AgInS2O8 (C2/m, #12) / GAM / volume of the unit cell 346.1 Å³ / number of formula units Z 2
HgZnTe2 (P3m1, #156) / PET-OMAD-S (machine-learned potential) / unit-cell volume (4 atoms) 124.9 Å³
Pd8Si2S (C2/m, #12) / PBEsol / unit cell volume 312.7 Å³ / number of atoms in the cell 22
YSc2C2 (P-3m1) / optPBE-vdW / unit cell volume 90.96 Å³ / number of atoms in the cell 5 / volume per atom 18.19 Å³
wurtzite gallium arsenide (P6_3mc, #186) / PBE / unit-cell volume 95.02 Å³ / number of formula units Z 2
AlB2-type ZrB2 (P6/mmm) / r2SCAN+D4 / unit cell volume 30.60 Å³ / number of formula units Z 1
Nb5W (Cmmm, #65) / TM / unit cell volume (12 atoms) 209.2 Å³ / volume per atom 17.43 Å³
BaZnCd6 (P4/mmm, #123) / PET-MAD-S 1.6 (machine-learned potential) / unit cell volume (8 atoms) 204.7 Å³ / volume per atom 25.59 Å³
hexagonal WC (P-6m2) / PET-OMat-S (machine-learned potential) / unit cell volume 21.15 Å³ / number of atoms in the cell 2
Pb4SnS3Te2 (I4mm, #107) / LDA / unit-cell volume (Z = 2) 558.4 Å³
fluorite-type PtIn2 / PBE / cell volume V (Z = 4) 270.1 Å³
GaInNAs (Pmn2_1, #31) / OFR2 / cell volume V 149.0 Å³ / number of formula units Z 2
Cs3Sc3Te2Se4 (P-3m1, #164) / r2SCAN+rVV10 / conventional cell volume 371.2 Å³ / number of atoms in the cell 12
Sc2HfIr3 (P4/mmm, #123) / r2SCAN / cell volume 101.8 Å³ / number of atoms in the cell 6 / volume per atom 16.97 Å³
ThCl2F2 (Pnma, #62) / r2SCAN+rVV10 / volume of the conventional unit cell 406.6 Å³ / number of atoms in the cell 20
CaAgAs (I4_1md, #109) / MS-PBEl / unit cell volume 285.2 Å³ / number of atoms in the cell 12
scheelite-type calcium molybdate (I4_1/a, #88) / PET-OMat-S+D3(BJ) (machine-learned potential) / cell volume V 312.7 Å³ / number of atoms in the cell 24
TiW2MoSi8 (Cmmm, #65) / PET-OMat-S (machine-learned potential) / cell volume V 329.5 Å³ / number of formula units Z 2 / volume per atom 13.73 Å³
NaGaS2 (I-42d, #122) / HSEsol / unit cell volume 358.4 Å³ / number of atoms in the cell 16
SiC2O4 (C2/c) / rev-vdW-DF2 / unit cell volume 366.0 Å³ / number of formula units Z 4 / volume per atom 13.07 Å³
Cs2AgNp3S8 (P1, #1) / r2SCAN+rVV10 / unit-cell volume 446.6 Å³ / number of atoms in the cell 14
W2MoReS8 (P3m1, #156) / GFN1-xTB (tight binding) (remark: doubtful: it relaxed to a cell whose proportions differ from the given one's by over 8%) / volume of the unit cell 207.3 Å³ / number of atoms in the cell 12 / volume per atom 17.27 Å³
ZrPtGe (F-43m, #216) / PBEsol / cell volume 230.8 Å³ / number of atoms in the cell 12
NaLiNb2Te4 (C2/m, #12) / r2SCAN+rVV10 / unit cell volume 389.1 Å³ / number of atoms in the cell 16